Calculated properties

## RbNbSBr4 in C2, No. 5
derived from HSE06, and from the study of self-trapping (r²SCAN, with the carrier's self-interaction removed), with any spin-orbit correction results
theoretical band gap, with any spin-orbit shift, less the depth of the self-trapped electron's level: 2.06 eV